[HSE] orthorhombic Pb₂CdSe₃ (space group Immm): unit-cell volume (Z = 2) = 327.3 Å³
[PET-MAD-S 1.6 (machine-learned potential)] RbMg2AsS (space group I-4m2): unit cell volume = 304.2 Å³, number of formula units Z = 2, volume per atom = 30.42 Å³
[r2SCAN+rVV10] triclinic C₉H₁₄CdN₃NaO₁₀ (space group P1̄): conventional cell volume (Z = 2) = 690.1 Å³
[SevenNet-0 (machine-learned potential)] trigonal Cu₂InGaO₄ (space group P3̄m1): volume of the unit cell = 102.3 Å³, number of formula units Z = 1
[r2SCAN+SOC] cubic TcO₃ (space group Pm3̄m): unit cell volume (4 atoms) = 52.01 Å³
[PET-OMat-S (machine-learned potential)] rhombohedral FeCoO₃ (space group R3̄): conventional cell volume (hexagonal axes) = 287.6 Å³, number of atoms in the cell = 30
[r²SCAN] rhombohedral Lu₆WO₁₂ (space group R3̄): unit-cell volume (hexagonal axes, Z = 3) = 727.9 Å³
[PET-OMat-S (machine-learned potential)] monoclinic CoPdHf₃Si₄ (space group Cm): cell volume V = 283.7 Å³, number of formula units Z = 2
[GGA-PBEsol] tetragonal Sr₂Pd₄As₂SbP (space group P4mm): volume of the unit cell (10 atoms) = 202.2 Å³, volume per atom = 20.22 Å³
[GGA-PBEsol] tetragonal YSi₂NbO₈ (space group I4̄m2): cell volume (24 atoms) = 264.3 Å³
[r2SCAN+rVV10] C5H6N4O4 (space group P21/c): cell volume = 725.0 Å³, number of formula units Z = 4, volume per atom = 9.540 Å³
[PET-OMat-S (machine-learned potential)] wurtzite GeC (space group P63mc): unit cell volume (Z = 2) = 48.84 Å³